When PdNi5 (space group P-6m2) is calculated with revTPSS (remark: another spin order may be lower), the total magnetic moment is 3.65 μB per formula unit.

When Fe$_{2}$CoPd (space group P4/mmm, #123) is calculated with DFT (r2SCAN) (remark: another spin order may be lower), the magnetic moment is 8.27 μB/formula unit.

We ran r2SCAN+rVV10 on C$_{16}$H$_{22}$Fe$_{3}$N$_{2}$O$_{20}$P$_{4}$ (space group P$\bar{1}$, #2) and found that its net moment is 3.70 μB/formula unit.

We ran DFT (r2SCAN) on Sc4Ti3O12 (space group P-1) and found that its magnetic moment per formula unit is 0.00 μB.